[DFT-r2SCAN] Mg2Ge3O8 (C2/m, monoclinic), calculated at 600 K: lattice thermal conductivity along the a axis within a single 100 nm grain = 4.1 W m⁻¹ K⁻¹, lattice thermal conductivity along the b axis within a single 100 nm grain = 6.8 W m⁻¹ K⁻¹, lattice thermal conductivity along the c axis within a single 100 nm grain = 7.5 W m⁻¹ K⁻¹
[DFT (LDA)] Ta2MoFe (Fm-3m): mean atomic volume = 15 Å³ per atom
[DFT-r2SCAN] RbCaCdF6 (Imma, orthorhombic): mean atomic volume = 17 Å³ per atom
[BEEF-vdW] KMnBiCl6 (P312, trigonal), collinear AFM, moments changing sign from one (10-11) plane to the next (remark: doubtful: it includes the strain energy of another functional's geometry): ΔE vs. FM start = -1.75 meV per Mn atom
[DFT-r2SCAN] Zr2CBi (P6_3/mmc, hexagonal): number of 4d electrons per zirconium atom in filled states = 3.0, number of 2p electrons per carbon atom in filled states = 3.3, band center ε_2p − EF of occupied C states = -3.47 eV, number of 6s electrons per bismuth atom in filled states = 1.7, band center ε_6s − EF of occupied Bi states = -11.60 eV, number of 6p electrons per bismuth atom in filled states = 3.5
[DFT-r2SCAN] LaTiSbO6 (P312, trigonal), calculated at 300 K: phonon thermal conductivity along the a axis = 5.3 W m⁻¹ K⁻¹, LTC along the b-axis = 5.3 W m⁻¹ K⁻¹, lattice thermal conductivity along the c axis = 4.3 W m⁻¹ K⁻¹
[phonons at Γ and the response to a field (r2SCAN+rVV10)] In2Ga2SnTe4 (C2, monoclinic), temperature: 600, bands: hse06, carriers: electrons, doping: 19: AMSET input static dielectric constant ε0 = 13.7, effective POP energy = 18 meV
[r2SCAN+rVV10] La4RhIrTe2 (P2/m, monoclinic): La-5d N(EF) per eV per La atom = 0.86, La-4f N(EF) per eV per La atom = 0.077, Rh-4d N(EF) per eV per Rh atom = 0.095, Ir-5d N(EF) per eV per Ir atom = 0.081, Te-5s N(EF) per eV per Te atom = 0.014, Te-5p N(EF) per eV per Te atom = 0.17
[DFT-r2SCAN] SrZrTeO6 (P-31c, trigonal), calculated at 600 K: κL = 2.6 W m⁻¹ K⁻¹, phonon thermal conductivity of the isotopically pure crystal = 2.6 W m⁻¹ K⁻¹, phonon thermal conductivity κph in grains of size 100 nm = 2.2 W m⁻¹ K⁻¹, phonon thermal diffusivity = 1.0 mm²/s, ρc_v = 2.57 MJ/(m³ K), anharmonic phonon linewidth as a percentage of phonon frequency (weighted by heat capacity) = 3.4
[r2SCAN+rVV10 shifted to the HSE06 gap] SrMgSnSe4 (Fdd2): n(0) = 2.41, optical dielectric constant = 5.79, n(589 nm) = 2.59, static electronic birefringence = 0.178, birefringence value (Δn) at λ = 589 nm = 0.248, Abbe's number = 8.4
[DFT-HSE06] RbBeP (Pnma, orthorhombic): calculated Eg (direct) = 2.84 eV, calculated band gap in the presence of spin-orbit coupling = 2.77 eV
[DFT-r2SCAN] RhInSb (F-43m, cubic): mean atomic volume = 21 Å³ per atom